Simulation summary

NdCuO₃ in Pnma; r2SCAN+U; crystal density: 6.92 g/cm3
C₂₀H₂₂N₂O₁₀S₂Zn in C2/m; r2SCAN+rVV10; crystal density: 1.76 g/cm3
Cu2Mo2S5 in P-3; r2SCAN+rVV10; crystal density: 4.80 g/cm3; E_hull (compound itself excluded from the hull): 80 meV per atom; cohesive energy of the solid: 4.62 eV atom⁻¹
RuW₁₇Se₃₆ in Amm2; HSE06+D3; crystal density: 9.85 g/cm3; E_hull (compound itself excluded from the hull): 41 meV per atom